Simulation summary

r2SCAN+rVV10 run on ZrRu (110) deposited on HfS2 (0001) finished: shortest distance across = 2.37 Å, interface dipole = -0.787 eV
r2SCAN run on Se7Y4 (P-42m) finished: plasma frequency = 4.02 eV, rms Fermi velocity = 11.5 ×10⁵ m/s, resistivity times mean free path = 37.3 ×10⁻¹⁶ Ω m², lowest plasma frequency = 0.74 eV, highest plasma frequency = 4.90 eV, resistivity times mean free path along best axis = 25.5 ×10⁻¹⁶ Ω m²
PET-OMat-S (machine-learned potential) run on Nb5CrMn4 (P4/mmm) finished: lowest optical phonon at the zone centre (negative if imaginary) = 56.47 cm⁻¹
r2SCAN run on Sb2ZnZr (Amm2) (remark: elastically unstable) finished: elastic constant (C44) = 6.3 GPa, elastic constant (C55) = -6.2 GPa, elastic constant (C66) = 74.7 GPa